Computed values

At the OFR2 level, Pt3Au2Cu [P-3m1] shows a formation energy of 0.0 eV/atom.